Computed values

| formula | symmetry | method | Curie Weiss temperature without 4f moments [K] |
|---|---|---|---|
| NaNdFeWO6 | P21 | r2SCAN+U | -22 |